DFT results

We ran r2SCAN+U+rVV10 on triclinic MnTl3Cl6 (P-1) and found that its barycentre of the filled part of the Cl 3p band referenced to the valence band edge Ev is -2.66 eV.
We ran r2SCAN+rVV10 on triclinic GaTeSe2 (P1) and found that its barycentre of the filled part of the Te 5p band referenced to the valence band edge Ev is -2.37 eV, its Se 4p orbital occupancy per atom is 4.4 and its barycentre of the filled part of the Se 4p band referenced to the valence band edge Ev is -2.77 eV.
We ran r2SCAN+rVV10 on monoclinic ScK3Te3 (C2/m) and found that its barycentre of the filled part of the Te 5p band referenced to the valence band edge Ev is -1.00 eV.
When Ba4Ge2Te5Se3 (P1) is calculated with r2SCAN+rVV10, the barycentre of the filled part of the Te 5s band referenced to the valence band edge Ev is -10.34 eV, the Te 5p orbital occupancy per atom is 4.8, the barycentre of the filled part of the Te 5p band referenced to the valence band edge Ev is -1.72 eV, the Se 4p orbital occupancy per atom is 4.9 and the barycentre of the filled part of the Se 4p band referenced to the valence band edge Ev is -2.31 eV.